hybrid DFT (HSE06) predicts that PtSeO4 (P4_2/m) has a 300 K lattice thermal conductivity (LTC) along a from the Peierls–Boltzmann equation using HSE06 of 14.83 W/m·K, a HSE06 phonon thermal conductivity in the b direction at 300 K from Boltzmann transport theory of 14.83 W/m·K, a κL,c (300 K, BTE, HSE06) of 16.71 W/m·K, a phonon mean free path at which the normalized cumulative κL reaches 0.5 (BTE with HSE06, T = 300 K) of 63.0 nm, a κL,avg (300 K, isotopically pure, BTE, HSE06) of 15.68 W/m·K and a 4ph share of the total scattering rate of heat-carrying phonons at 300 K (HSE06 phonon BTE) of 15.2 %.
r2SCAN+rVV10 shifted to the HSE06 gap gives MgPaBr6 (C2/m) a refractive index nb at 589 nm of 1.83, a principal refractive index at 589 nm (axis inclined 49° to c) of 1.88 and a n(589 nm) at 31° from the a axis of 1.89.